First-principles data

| crystal | space group | functional | r2SCAN isobaric heat capacity at 300 K [J/(mol K)] |
|---|---|---|---|
| Ge3N4 | I-43d, #220 | r2SCAN, quasi-harmonic to first order, at constant pressure, with the electrons' part, if any | 114.8 |
| FeCo4Ga | C2/m, #12 | r2SCAN, quasi-harmonic to first order, at constant pressure, with the electrons' part, if any | 142.2 |
| TiVN | P4/nmm, #129 | r2SCAN, quasi-harmonic to first order, at constant pressure, with the electrons' part, if any | 59.1 |
| Zr6FeGa2 | P-62m, #189 | r2SCAN, quasi-harmonic to first order, at constant pressure, with the electrons' part, if any | 225.0 |
| AlNbO3 | P-6m2, #187 | r2SCAN, quasi-harmonic to first order, at constant pressure, with the electrons' part, if any | 84.5 |
| Sc3ZrB8 | P6/mmm, #191 | r2SCAN, quasi-harmonic to first order, at constant pressure, with the electrons' part, if any | 198 |
| CdAsP | I212121, #24 | r2SCAN, quasi-harmonic to first order, at constant pressure, with the electrons' part, if any | 69.3 |
| TlBaO3 | Imma, #74 | r2SCAN, quasi-harmonic to first order, at constant pressure, with the electrons' part, if any | 116.5 |
| pyrochlore Tm2Mn2O7 | - | r2SCAN, quasi-harmonic to first order, at constant pressure, with the electrons' part, if any | 208 |
| Li4GeO4 | Cmcm | r2SCAN, quasi-harmonic to first order, at constant pressure, with the electrons' part, if any | 162.0 |
| AgTa4S8 | P63/mmc, #194 | r2SCAN, quasi-harmonic to first order, at constant pressure, with the electrons' part, if any | 296 |
| ThTaN3 | Pnma, #62 | r2SCAN, quasi-harmonic to first order, at constant pressure, with the electrons' part, if any | 101.0 |
| Pd2Tl | Pnma, #62 | r2SCAN, quasi-harmonic to first order, at constant pressure, with the electrons' part, if any | 77.1 |
| CsScTe2 | R-3m, #166 | r2SCAN+rVV10, quasi-harmonic to first order, at constant pressure, with the electrons' part, if any | 98.8 |
| YPtSbO6 | P312, #149 | r2SCAN, quasi-harmonic to first order, at constant pressure, with the electrons' part, if any | 166.5 |
| Ta5N6 | P63/mcm | r2SCAN, quasi-harmonic to first order, at constant pressure, with the electrons' part, if any | 208 |